Crystal  Space group  Functional  Volume of the conventional unit cell [Å³]  Number of atoms in the cell
Sb  Pm3̄m  PBEsol+D3(BJ)  27.42  1